Calculated properties

orthorhombic Co7Ni5 in Pmm2, no. 25, [001] axis strained uniaxially by +2%
functional: hybrid DFT (HSE06)
remark: doubtful: the cell isn't fully relaxed
calculated energy gap: 0.0 eV

cubic ZrNbGa4 in F-43m, no. 216
functional: hybrid DFT (HSE06)
calculated energy gap: 0.0 eV

Y3AlN2 in P63/mmc
functional: rev-vdW-DF2
calculated energy gap: 0.0 eV

monoclinic Sb2SO6 in C2/c, no. 15
functional: AM05
calculated energy gap: 3.2 eV

1T-VSeS in P3m1, no. 156, (1,1) superlattice
functional: HSE06+D3(BJ)
calculated energy gap: 0.0 eV

orthorhombic neodymium oxide fluoride in Pnma, no. 62
functional: r2SCAN+rVV10
remark: 4f levels left out
calculated energy gap: 5.4 eV

triclinic CsC4O3N2H4I in P-1, no. 2
functional: hybrid DFT (HSE06)
calculated energy gap: 3.8 eV

orthorhombic Ti4CN2 in Cmcm, no. 63
functional: DFT (r2SCAN)
calculated energy gap: 0.0 eV